Within DFT (r2SCAN), Cu3Si (tricopper silicide) (space group Pm-3m, no. 221) is found to have a unscreened plasma energy of free electrons of 8.23 eV, a lowest plasmon of 19.13 eV, a plasmonic quality −ε1/ε2 at 633 nm of 1.6, a sunlight absorbed by an opaque piece of 25 %, a daylight through a 10 nm film of 38 % and a mean interband ε2 from 800 to 2500 nm of 20.

The Al–In complex (Al_Sn–In_Sn) in rutile tin(IV) oxide (space group P4_2/mnm, no. 136) was studied in PBE0, where its binding energy (positive if they attract) (Al_Sn(0) + In_Sn(0) → Al_Sn–In_Sn(0)) equals 0.61 eV, its binding energy (positive if they attract) (Al_Sn(0) + In_Sn(-1) → Al_Sn–In_Sn(-1)) equals 0.35 eV and its binding energy (positive if they attract) (Al_Sn(-1) + In_Sn(-1) → Al_Sn–In_Sn(-2)) equals -0.33 eV.

Ca2AgBiS4 (space group Fmm2) was studied in DFT (r2SCAN), where its strongest Raman line equals 185 cm-1, its strongest Raman line percent of area equals 20, its strongest Raman line efficiency equals 52000 ×10⁻⁹ per cm per sr, its total Raman efficiency equals 260000 ×10⁻⁹ per cm per sr and its mean electronic permittivity equals 9.13.

Im-3m W(110) on Fd-3m PrMg2(110) was studied in r²SCAN+rVV10, where its work of separation equals 2.97 J/m², its shortest distance across equals 2.71 Å and its contact potential equals 1.47 eV.

zinc blende Ge0.5Si0.5 was studied in hybrid DFT (HSE06), where its magnetic moment equals 0.00 μB per atom.

C8H12NO5PS2 (space group P2_1/m, no. 11) was studied in r²SCAN+rVV10, where its electron effective mass equals 13.00 electron masses.

La on Sr's site in SrAg2SiS4 (space group I222) was studied in r²SCAN with HSE06 band edges (remark: further charges may be stable), where its unpaired electrons (charge +1) equals 0.00 and its unpaired electrons (charge 0) equals 1.

Within rMS-RPBEl, Ca4PbTe5 (space group I4/mmm) (remark: doubtful: it includes the strain energy of another functional's geometry) is found to have a formation energy of -1.42 eV per atom.

full-Heusler Co2MnGe was studied in DFT (r2SCAN), where its log moment slope with log volume equals 0.33 and its hydrostatic bulk modulus equals 211 GPa.

åkermanite-type Ba2CoGe2O7 (temperature: 600 K) was studied in r²SCAN+U, where its median free path (heat carriers) equals 14 nm, its median speed (heat carriers) equals 2.3 km/s and its median lifetime (heat carriers) equals 6.4 ps.

Within Boltzmann equation in r²SCAN, ordered Ge0.75Si0.25 (space group P-4m2, no. 115) (temperature: 300) is found to have a mean lattice thermal conductivity in r2SCAN at 300 K of 54.8 W/(m K), a lattice thermal conductivity in its worst direction at 300 K by the Boltzmann equation in r2SCAN of 48.98 W/(m K), a ratio of the best direction's lattice thermal conductivity to the worst's at 300 K by the Boltzmann equation in r2SCAN of 1.18, a mean width of the phonons, as a share of their frequency, at 300 K by the Boltzmann equation in r2SCAN of 0.33 % and a share of the lattice thermal conductivity that is tunnelling between modes at 300 K by the Boltzmann equation in r2SCAN of 0.07 %.

Within DFT (r2SCAN), PdCuZn2 (space group P4/mmm) is found to have an absorption of a small sphere in water (400 to 700 nm) of 31 μm²/μm³ and an absorption of a small sphere in water (700 to 1350 nm) of 1.6 μm²/μm³.

Within r²SCAN+rVV10, a film of orthorhombic CuTe (001) on anti-Ruddlesden-Popper Ca4P2O (001) is found to have a shortest distance across of 3.30 Å and an interface dipole of 1.15 eV.

MnPd5Al2 (space group I4/mmm, no. 139) was studied in DFT (r2SCAN), where its states at the Fermi level per eV per atom of its element (Mn 3d) equals 0.16, its states at the Fermi level per eV per atom of its element (Pd 4d) equals 0.21 and its states at the Fermi level per eV per atom of its element (Al 3p) equals 0.37.

Within DFT (r2SCAN), Ta2Nb9 (space group C2/m, no. 12) is found to have an absorption of a small sphere in water (400 to 700 nm) of 14 μm²/μm³ and an absorption of a small sphere in water (700 to 1350 nm) of 4.5 μm²/μm³.

Within hybrid DFT (HSE06), Se on As's site next to Se on As's site in zinc-blende GaAs (space group F-43m) (remark: shallow levels aren't counted) is found to have an only stable charge of 2 e.

Within r²SCAN+U and HSE06, ScIn2CrO6 (space group R3, no. 146) is found to have a largest longitudinal e of 1.09 C/m², a largest longitudinal d of 5.8 pC/N, a largest shear d of 5.7 pC/N, a size of hydrostatic d of 3.0 pC/N, a largest longitudinal g of 39.9 mV m/N and a largest thickness coupling k2 of 3.3 %.

Y4As2Se3 (space group Immm, no. 71) was studied in r²SCAN+rVV10, where its theoretical least direct gap equals 0.75 eV.

Within DFT (PBEsol), D024 TiPt3 (space group P6_3/mmc, no. 194) ((0001) plane strained biaxially by +1%) is found to have a theoretical band gap of 0.00 eV.

KScTeSe (space group R3m, no. 160) was studied in r²SCAN+rVV10, where its energy above hull equals 16 meV/atom, its cohesive energy equals 4.26 eV/atom, its density equals 4.21 g/cm³ and its formation energy with spin-orbit coupling equals -1.667 eV/atom.

Within DFT (r2SCAN), ordered BeS0.5Se0.5 (space group P-4m2, no. 115) ((100) plane strained biaxially by +2%) is found to have a volume of 16.3 Å³ per atom.

InCr4CoSe8 (space group F-43m, no. 216) was studied in DFT (PBEsol), where its density of states within about 0.4 eV of the Fermi level equals 0.432 states/eV per atom, its spin polarisation near the Fermi level equals 75.17 % and its largest spin moment on one atom equals 2.870 μB.

ZnMo2O4 (space group Fd-3m, no. 227) was studied in r²SCAN+U, where its magnetic moment equals 0.00 μB per atom.

Within DFT (r2SCAN), Na2PdAuIn4 (space group Amm2, no. 38) is found to have a theoretical band gap with spin-orbit coupling of 0.00 eV.

Within DFT (PBEsol), ScInAl2N4 (space group R-3m) (remark: without LO-TO splitting) is found to have a highest zone-center phonon of 719 cm⁻¹.

Within DFT (r2SCAN), PbTaSe2 (space group P-6m2, no. 187) is found to have a mean Bader basin volume (Pb) of 32.0 Å³, a mean Bader basin volume (Ta) of 14.3 Å³ and a mean Bader basin volume (Se) of 25.9 Å³.

ZrSn2S2Se4 (space group C2/m, no. 12) (pressure: 1 GPa) was studied in r²SCAN+D3(BJ), where its lowest optical phonon at the zone centre (negative if imaginary) equals 32.32 cm⁻¹.

wurtzite HgS (space group P63mc) was studied in vdW-DF3-opt2 (remark: doubtful: it includes the strain energy of another functional's geometry), where its energy relative to the R3m structure equals 0.23 meV/atom.

Within DFT (r2SCAN), a neutral Pd-site vacancy (V_Pd) in Ir2PdSi2 (space group P4/mbm, no. 127) (supercell size: 40 atoms) is found to have a density of states within about 0.4 eV of the Fermi level of 0.305 states/eV per atom.

Within r²SCAN+rVV10, Ba5InI4 (space group I4/m, no. 87) is found to have a states at the Fermi level of 0.33 per eV per atom.

Within r²SCAN with HSE06 band edges, C on N's site in AlN (space group P42/mnm) (in the growth that favours it most) (remark: further charges may be stable) is found to have a formation energy with Fermi level at valence band top (charge 0) of 2.14 eV and a formation energy with Fermi level at valence band top (charge -1) of 4.17 eV.

Within DFT (r2SCAN), InGa2AlSb4 (space group Ama2, no. 40) is found to have a median energy of the optical transitions of 3.355 eV and an energy relative to the I-4 order of 9.283 meV/atom.